crystal; symmetry; theory; result
monoclinic WMo2; C2/m; r2SCAN; "energy above hull (E_hull) 9 meV/atom; E_coh per atom 6.41 eV per atom; density of states at the Fermi level 0.48 per eV per atom; γ_band 3.42 mJ/(mol K²); crystallographic density Dx 13.22 g/cm^3; spin-orbit-corrected formation energy per atom 0.009 eV per atom"
hexagonal Zr3Co2In3; P-62m; r2SCAN; "energy above hull (E_hull) 0.0 meV/atom; E_coh per atom 4.61 eV per atom; density of states at the Fermi level 0.50 per eV per atom; γ_band 9.44 mJ/(mol K²); crystallographic density Dx 8.01 g/cm^3"
La4Y15Sc; P4/mmm; r2SCAN; "energy above hull (E_hull) 36 meV/atom; E_coh per atom 4.04 eV per atom; density of states at the Fermi level 0.74 per eV per atom; γ_band 35.0 mJ/(mol K²); crystallographic density Dx 4.71 g/cm^3"
orthorhombic Ba3GeS5; Pnma; r²SCAN+rVV10; "S_vib at 50 K 46.8 J/(mol K); S_vib at 100 K 126.9 J/(mol K); S_vib at 200 K 246.6 J/(mol K); S_vib at 298 K 326.7 J/(mol K); S_vib at 600 K 477.9 J/(mol K); S_vib at 1000 K 591.3 J/(mol K)"